Simulation summary

Q: What does HSE06 give for F on O's site in Mg2B2O5 (space group P-1) (site 2i at 0.27 0.72 0.51)?
A: The transition level above valence band (+1/-1) is 4.85 eV and the transition level below conduction band (+1/-1) is 2.32 eV.

Task: estimate the r2SCAN+rVV10 with HSE06 band edges result for N substituting for Se in orthorhombic MgCd$_2$Se$_2$S (space group Cmc2$_1$) (remark: further charges may be stable).
Answer: transition level above valence band (0/-1) 0.63 eV and transition level below conduction band (0/-1) 1.84 eV

Task: estimate the r2SCAN result for interstitial B in amorphous Si3N4 (mean over sites) (remark: the same calculation in HSE06 failed its lab check in oxides; a learned potential made the glass).
Answer: transition level above valence band (+3/+2) 0.48 eV, transition level above valence band (+2/+1) -0.08 eV and transition level above valence band (+3/+1) 0.20 eV

Q: What does PBE0 give for the Al–Ga complex (Al$_\text{Zr}$–Ga$_\text{Zr}$) in monoclinic ZrO$_2$ (space group P2$_1$/c) (remark: the host may rearrange around Al_Zr–Ga_Zr(+2); the host may rearrange around Al_Zr–Ga_Zr(+1))?
A: The transition level above valence band (+2/+1) is 0.80 eV.

Q: What does HSE06 give for Mg substituting for Al in orthorhombic CH$_{10}$AlFN$_2$O$_6$P$_2$ (space group Cmcm) (remark: further charges may be stable)?
A: The transition level above valence band (0/-1) is 0.93 eV and the transition level below conduction band (0/-1) is 6.41 eV.

Task: estimate the HSE06 result for N substituting for Se in tetragonal Mg$_2$Cd$_3$Se$_5$ (space group I$\bar{4}$m2) (Wyck. 4f, x/a = 0, y/b = 0.5, z/c = 0.65) (remark: further charges may be stable).
Answer: transition level above valence band (+3/+1) 0.03 eV, transition level below conduction band (+3/+1) 2.22 eV, transition level above valence band (+1/-1) 0.41 eV and transition level below conduction band (+1/-1) 1.84 eV

Q: What does r2SCAN with HSE06 band edges give for W substituting for Nb in triclinic Nb$_2$O$_5$ (space group P1) (1a (0.71, 0.47, 0.0)) (remark: further charges may be stable)?
A: The transition level above valence band (+1/0) is 3.04 eV and the transition level below conduction band (+1/0) is 0.01 eV.

Q: What does DD-RSH-CAM give for O vacancy in GeAt4O12 (space group P-1) (site 2i at 0.16 0.24 0.88) (remark: further charges may be stable)?
A: The transition level above valence band (+2/0) is 1.70 eV and the transition level below conduction band (+2/0) is 2.40 eV.